Calculated properties

Q: What does hybrid DFT (HSE06) give for CsH$_{2}$I$_{4}$K in No. 97?
A: The conventional cell volume is 650.4 Å³ and the number of formula units Z is 2.

Task: estimate the LAK result for LuPd$_{2}$Sb in No. 225.
Answer: cell volume 316.8 Å³, number of formula units Z 4 and volume per atom 19.80 Å³

Task: estimate the DFT (PBEsol) result for CaMgO$_{4}$ in No. 14.
Answer: unit cell volume (12 atoms) 132.3 Å³

Q: What does hybrid DFT (HSE06) give for AlIr$_{2}$Mg in No. 123?
A: The volume of the unit cell is 55.58 Å³, the number of atoms in the cell is 4 and the volume per atom is 13.90 Å³.

Task: estimate the DFT (r2SCAN) result for Pd$_{13}$Si$_{2}$ in No. 2.
Answer: volume of the unit cell 220.7 Å³ and number of formula units Z 1

Q: What does DFT (LDA) give for ZrTi4S10 in P-3m1?
A: The unit cell volume is 270.4 Å³ and the number of atoms in the cell is 15.

Task: estimate the r2SCAN+rVV10 result for ZnB2Se4 in I-4.
Answer: conventional cell volume 258.3 Å³ and number of atoms in the cell 14

Q: What does r2SCAN+rVV10 give for Cs2HgS2 in C2/m?
A: The unit cell volume is 367.3 Å³ and the number of atoms in the cell is 10.

Task: estimate the PET-MAD-S 1.6+D3(BJ) (machine-learned potential) result for InBN2 in P-4m2.
Answer: cell volume 39.44 Å³, number of atoms in the cell 4 and volume per atom 9.860 Å³

Task: estimate the DFT (r2SCAN) result for O$_{6}$Ra$_{3}$RhSc in No. 12.
Answer: volume of the conventional unit cell (Z = 4) 763.0 Å³ and volume per atom 17.34 Å³

Q: What does MACE-MPA-0 (machine-learned potential) give for NbO$_{12}$SnSr$_{4}$Ti$_{2}$ in No. 139?
A: The unit cell volume is 520.1 Å³ and the number of formula units Z is 2.

Q: What does DFT (PBEsol) give for Mn$_{2}$SSe in No. 141 (remark: not the ground state)?
A: The conventional cell volume is 265.6 Å³, the number of atoms in the cell is 16 and the volume per atom is 16.60 Å³.

Q: What does DFT (r2SCAN) give for CuNb$_{12}$Pb$_{3}$ in No. 202?
A: The cell volume V (Z = 4) is 1190 Å³.

Q: What does DFT (r2SCAN) give for Au$_{17}$Ca$_{2}$ in No. 166?
A: The unit cell volume (hexagonal axes) is 1117 Å³, the number of formula units Z is 3 and the volume per atom is 19.60 Å³.

Q: What does GFN1-xTB (tight binding) give for AlGa$_{2}$In$_{3}$N$_{6}$ in No. 156?
A: The unit cell volume (12 atoms) is 178.9 Å³ and the volume per atom is 14.91 Å³.

Task: estimate the SOGGA result for CsAlTe2 in C2.
Answer: unit cell volume 718.0 Å³, number of formula units Z 4 and volume per atom 44.88 Å³

Task: estimate the DFT (r2SCAN) result for Cr$_{7}$Ge in No. 166.
Answer: unit cell volume (hexagonal axes, Z = 6) 625.9 Å³ and volume per atom 13.04 Å³

Q: What does PET-OMAD-S+D3(BJ) (machine-learned potential) give for cadmium thiogallate (CdGa$_{2}$S$_{4}$)?
A: The unit cell volume (Z = 2) is 296.9 Å³.

Q: What does DFT (r2SCAN) give for Hf$_{2}$InN in No. 194?
A: The unit cell volume is 133.7 Å³ and the number of formula units Z is 2.

Q: What does EAM (force field) give for AgAl$_{4}$CuPt$_{2}$ in No. 25?
A: The volume of the unit cell (Z = 1) is 121.3 Å³.

Q: What does r2SCAN+rVV10 give for CaN$_{2}$Sn in No. 33?
A: The cell volume is 260.8 Å³, the number of atoms in the cell is 16 and the volume per atom is 16.30 Å³.

Task: estimate the OFR2 result for PoY in No. 225.
Answer: cell volume 245.4 Å³ and number of atoms in the cell 8

Task: estimate the DFT (r2SCAN) result for NiScSi$_{2}$ in No. 63.
Answer: volume of the conventional unit cell 235.4 Å³, number of formula units Z 4 and volume per atom 14.71 Å³

Task: estimate the r2SCAN-L result for CdNiPbRh in No. 216.
Answer: unit cell volume (Z = 4) 273.9 Å³ and volume per atom 17.12 Å³

Q: What does PET-OMAD-S (machine-learned potential) give for yttrium orthoniobate in No. 14?
A: The volume of the conventional unit cell is 155.7 Å³ and the number of formula units Z is 2.

Q: What does DFT (r2SCAN) give for TlAgPa₂N₄ in P3̄m1, #164?
A: The conventional cell volume is 142.2 Å³ and the number of atoms in the cell is 8.

Q: What does r2SCAN+U give for Cl$_{4}$Li$_{2}$Mn in No. 74?
A: The unit cell volume (28 atoms) is 576.8 Å³.

Task: estimate the rigid-ion Morse (force field) result for Ba3ZrTi2O9 in P4/mmm.
Answer: unit cell volume 203.0 Å³ and number of formula units Z 1

Task: estimate the DFT (PBEsol) result for BiLi$_{6}$Sb in No. 166.
Answer: unit cell volume (hexagonal axes) 424.9 Å³ and number of atoms in the cell 24

Task: estimate the DFT (r2SCAN) result for Na$_{2}$S$_{3}$U in No. 12.
Answer: unit cell volume 556.1 Å³ and number of atoms in the cell 24

Task: estimate the AM05 result for dysprosium sesquioxide in No. 206.
Answer: conventional cell volume 1175 Å³ and number of formula units Z 16

Task: estimate the DFT (PBEsol) result for Ag$_{2}$CuNi in No. 123.
Answer: conventional cell volume (Z = 1) 54.88 Å³ and volume per atom 13.72 Å³